First-principles data

formula	space group	system	method	λ	electronic mean free path ℓ at 300 K [nm]
Cu2IrAg	Pmmm	on the lattice of Ru2IrAg	GGA-PBEsol	0.522	5.029
orthorhombic TiTaNb₂ intermetallic	No. 47	lattice fixed to that of TiTaW₂	GGA-PBEsol	1.375	2.069
cubic ordered Ta₀.₅Nb₀.₅Co₃	No. 225	ε_biax = +2% in the (110) plane	r²SCAN	0.185	11.97
Ga2TeSe	R-3m	+3% shear strain between [11-20] and [1-100]	GGA-PBEsol	0.828	5.278